Calculated properties

## SrCu3O4 (space group Cmmm), (120) surface, ending in SrCu3O4 over SrCu3O4
DFT-r2SCAN results
specific surface energy: 1.21 J m⁻²

## MgZnSe2 (space group No. 33), Vac_Zn, at the chemical potential limit most favorable to the defect
r2SCAN+rVV10 with HSE06 band edges results
remark: further charges may be stable
defect formation energy at the valence band maximum (q = +2): 1.39 eV
defect formation energy at the valence band maximum (q = 0): 2.54 eV
defect formation energy at the valence band maximum (q = -1): 3.03 eV
defect formation energy at the valence band maximum (q = -2): 4.58 eV

## YFeC (space group No. 131)
DFT-r2SCAN results
stiffness matrix element C11: 298 GPa
stiffness matrix element C12: 37.6 GPa
stiffness matrix element C13: 55.0 GPa
stiffness matrix element C33: 191 GPa
stiffness matrix element C44: 47.7 GPa
stiffness matrix element C66: 37.8 GPa

## Ca2CoIrO6 (space group No. 14)
DFT-r2SCAN results
magnetization M: 0.00 μB/atom

## Ga2Al5As4Sb3 (space group No. 160)
DFT-r2SCAN results
volume: 25.5 Å^3/atom

## Cu3GaAl2Se6 (space group C2), F on Se's site, site 4c at 0.25 0.38 0.0
DFT-HSE06 results
remark: further charges may be stable
(1+/1-) charge transition level above the VBM: 1.12 eV
(1+/1-) charge transition level below the CBM: 0.80 eV

## Y2AgAu3Al4 (space group No. 115)
PBEsol + SOC results
electron-phonon coupling strength: 0.41
partial λ of the lowest three phonon branches relative to λ_tot: 22 %
SC transition temperature (Tc): 0.25 K
superconducting Tc from anisotropic theory: 0.26 K
McMillan T_c: 0.30 K
Allen–Dynes T_c: 0.30 K

## LiAg7Al8O16 (space group No. 1)
r2SCANh results
volume: 12.4 Å^3/atom

## C4H6HgN8S2 (space group No. 14)
r2SCAN+rVV10 results
average QTAIM charge of Hg: 0.73 e
average QTAIM charge of C: 0.58 e
average QTAIM charge of N: -0.44 e
average QTAIM charge of H: 0.09 e
average QTAIM charge of S: -0.03 e

## Ti6Pb2O (space group No. 164)
DFT-PBEsol results
computed bandgap: 0.00 eV

## Ni2HfAs2 (space group No. 164)
DFT (LDA) results
DOS within ~0.2 eV of E_F: 0.587 states/eV per atom

## Sr3Ga2Sb4 (space group No. 15)
r2SCAN+rVV10 results
constant-volume specific heat (Cv, 298 K): 0.245 J g⁻¹ K⁻¹

## face-centered cubic argon, P = 3 GPa
sX-LDA results
remark: doubtful
hole effective mass (harmonic mean over directions): 1.748 m₀

## Sc2Si2O7 (space group P43212), gap: G0W0
the Bethe-Salpeter equation (on r2SCAN's bands) results
BSE binding energy of the lowest singlet exciton: 1.220 eV
energy separation from S_1 to the first bright excitonic state: 41 meV
splitting between the lowest singlet and the first non-dark singlet: 0.000 meV
singlet–triplet energy gap ΔE_ST: 176.1 meV

## Co2NiInN (space group No. 123)
DFT-r2SCAN results
partial DOS of Co 3d states at E_F per eV and Co atom: 0.76
partial DOS of Ni 3d states at E_F per eV and Ni atom: 0.45
partial DOS of In 5s states at E_F per eV and In atom: 0.032
partial DOS of In 5p states at E_F per eV and In atom: 0.061
partial DOS of N 2p states at E_F per eV and N atom: 0.091

## Ag3Au2Ga3 (space group No. 63)
DFT-r2SCAN results
interband ε_2 at 0.5 eV: 123
interband ε_2 at 0.75 eV: 95
interband ε_2 at 1 eV: 57
interband ε_2 at 1.25 eV: 41
interband ε_2 at 1.5 eV: 33
interband ε_2 at 2 eV: 20

## LaIr6Sn4 (space group No. 187)
DFT-r2SCAN results
reflectivity (450 nm): 49 %
reflectivity (550 nm): 51 %
reflectivity (633 nm): 53 %
reflectivity (650 nm): 53 %

## Mo13Mn3 (space group No. 38)
DFT-r2SCAN results
plasma frequency: 3.33 eV
square root of the mean-square Fermi velocity: 3.13 ×10⁵ m/s
resistivity–mean free path product (ρλ): 16.1 ×10⁻¹⁶ Ω m²
minimum plasma frequency: 3.16 eV
maximum plasma frequency: 3.46 eV
ρ_0λ along the best axis: 15.0 ×10⁻¹⁶ Ω m²

## V3Mn2Ru (space group P4/mmm), (100) surface, ending in half a plane of V over Mn2Ru
DFT-r2SCAN results
mean of the two principal surface stresses (tension positive): 1.5 N/m

## rock-salt silver fluoride
r2SCANh results
computed lowest direct bandgap: 2.50 eV
measured: smallest direct gap 4.63 eV (single crystal, direct transition at zone centre)

## VMnFeAl (space group F-43m)
PBEsol+DMFT results
maximum dynamically screened moment of a d shell in the paramagnetic state: 0.658 μ_B
maximum instantaneous local moment of a d shell: 1.992 μ_B
mass enhancement m*/m: 1.592

## CaRu2Al9 (space group P6/mmm)
DFT-r2SCAN results
computed bandgap: 0.00 eV

## ferroelectric colemanite (CaB3O4(OH)3·H2O)
DFT-r2SCAN results
r2SCAN band gap without spin-orbit coupling: 6.34 eV

## TlPu(CO3)2 (space group No. 15)
r2SCAN+U results
Pu-projected spin moment magnitude from a calculation with spin-orbit coupling: 4.30 μ_B